DFT results

| Crystal | Space group | Functional | Result |
|---|---|---|---|
| zinc silicon nitride (ZnSiN<sub>2</sub>) | I-42d | DFT-r2SCAN | conventional cell volume 163.6 Å³; number of atoms in the cell 16 |
| iron phosphide Fe<sub>4</sub>P | P-43m | PET-OMat-S (machine-learned potential) | conventional cell volume 68.64 Å³; number of atoms in the cell 5 |
| calcium ferrate(VI) (CaFeO<sub>4</sub>) | I4<sub>1</sub>/amd | r²SCAN+U | conventional cell volume (24 atoms) 325.2 Å³; volume per atom 13.55 Å³ |
| scandium gallium nitride Sc<sub>3</sub>GaN<sub>4</sub> | Pmmm | DFT-PBEsol | conventional cell volume (8 atoms) 86.12 Å³ |